Cs3RbMn2Br8 (cesium rubidium manganese bromide) (P-3m1)
functional: r²SCAN+U+rVV10
cell volume per atom: 40.3 Å^3/atom

Y11Bi4InS24 (yttrium bismuth indium sulfide) (P-1)
functional: HSE06 hybrid DFT
cell volume per atom: 25.9 Å^3/atom

TiVMoPt intermetallic (F-43m)
functional: MACE-MPA-0 (machine-learned potential)
cell volume per atom: 14.9 Å^3/atom

Sr5Hf3F22 (strontium hafnium fluoride) (P2_12_12)
functional: r2SCAN meta-GGA
cell volume per atom: 13.4 Å^3/atom

BaLaAgS3 (barium lanthanum silver sulfide) (Pnma)
functional: r²SCAN+rVV10
cell volume per atom: 26.0 Å^3/atom

Ni12Al3Sn intermetallic (P4/mmm)
functional: r2SCAN meta-GGA
cell volume per atom: 11.4 Å^3/atom

Cs6IBr5 (C2/m)
functional: r²SCAN+rVV10
cell volume per atom: 48.6 Å^3/atom

BaMg2NiGa intermetallic (P4/mmm)
functional: r2SCAN meta-GGA
cell volume per atom: 23.6 Å^3/atom

CsRb2AsS4 (I-42m)
functional: r²SCAN+rVV10
cell volume per atom: 35.3 Å^3/atom

Cs2SeI4 (I4/mmm)
functional: WC
cell volume per atom: 49.9 Å^3/atom

Al3P2Sb (Cm)
functional: DFT (PBEsol)
cell volume per atom: 23.1 Å^3/atom

Hf4MoSi3 (hafnium molybdenum silicide) (I4/mcm)
functional: r2SCAN meta-GGA
cell volume per atom: 17.2 Å^3/atom

Zr3HfCN3 (Amm2)
functional: PET-MAD-S 1.6 (machine-learned potential)
cell volume per atom: 12.3 Å^3/atom

Sr3CaAu4Sb4 (strontium calcium gold antimonide) (Fmm2)
functional: r2SCAN meta-GGA
cell volume per atom: 28.1 Å^3/atom

Ag9Cu intermetallic (Pmmm)
functional: r2SCAN meta-GGA
cell volume per atom: 16.8 Å^3/atom

Rb3K5Cl8 (rubidium potassium chloride) (R-3m)
functional: r²SCAN+rVV10
cell volume per atom: 32.1 Å^3/atom